Simulation summary

r2SCAN predicts that manganese zirconium fluoride (MnZrF₆) (space group R3̄, #148) (at the lattice parameters of MnVF₆) has a frequency of the lowest Γ-point optical mode (negative values denote imaginary frequencies) of 94.67 cm⁻¹.
MACE-MPA-0 (machine-learned potential) predicts that PbSc2SnO6 (space group R3) has a frequency of the lowest Γ-point optical mode (negative values denote imaginary frequencies) of 80.93 cm⁻¹.
r2SCAN predicts that Hf2TaNbGe2 (space group Immm) (+1.5% shear strain between [001] and [010]) has a frequency of the lowest Γ-point optical mode (negative values denote imaginary frequencies) of 92.30 cm⁻¹.
r2SCAN gives iron lead silicide (Fe₃PbSi₂) (space group P6̄m2, #187) a frequency of the lowest Γ-point optical mode (negative values denote imaginary frequencies) of 109.9 cm⁻¹.
optB88-vdW gives zinc-blende CoN ([110] axis strained uniaxially by -4.5%) a frequency of the lowest Γ-point optical mode (negative values denote imaginary frequencies) of 599.8 cm⁻¹.
SOGGA predicts that RbBrF₂ (space group R3̄m, #166) has a frequency of the lowest Γ-point optical mode (negative values denote imaginary frequencies) of 64.61 cm⁻¹.
PET-OMat-S (machine-learned potential) predicts that gallium scandium aluminum nitride (Ga₂Sc₂AlN₅) (space group R3m, #160) has a frequency of the lowest Γ-point optical mode (negative values denote imaginary frequencies) of 88.13 cm⁻¹.
rVV10 gives C₃H₃N₃S₃ (space group P1̄, #2) (2 GPa) a frequency of the lowest Γ-point optical mode (negative values denote imaginary frequencies) of 32.05 cm⁻¹.
HSE06 gives the Nb-Pt-Al compound NbPtAl₂ (space group P4/mmm, #123) ([001] axis strained uniaxially by -0.75%) a frequency of the lowest Γ-point optical mode (negative values denote imaginary frequencies) of 96.63 cm⁻¹.
r2SCAN gives indium gallium aluminum nitride (In₃Ga₃Al₂N₈) (space group R3m, #160) a frequency of the lowest Γ-point optical mode (negative values denote imaginary frequencies) of 45.23 cm⁻¹, a direction-averaged lattice contribution to the thermal conductivity at room temperature of 53.01 W/(m·K), a κ_L perpendicular to c at room temperature of 66.57 W/(m·K), a lattice thermal conductivity κ_L along c at room temperature of 25.90 W/(m·K) and an isotopically pure lattice thermal conductivity κ_pure at room temperature, averaged over x, y and z of 55.21 W/(m·K).
PET-OMAD-S+D3(BJ) (machine-learned potential) gives LiScI4 (space group P2/m) a frequency of the lowest Γ-point optical mode (negative values denote imaginary frequencies) of 54.08 cm⁻¹.
r2SCAN predicts that pyrochlore Lu₂Ti₂O₇ ((001) in-plane biaxial strain of +0.5%) has a frequency of the lowest Γ-point optical mode (negative values denote imaginary frequencies) of -26.08 cm⁻¹, a ⟨ε_∞⟩ of 5.476, a static refractive index n(0) averaged over directions of 2.340 and a linear birefringence (e-ray index minus o-ray index) of -0.007.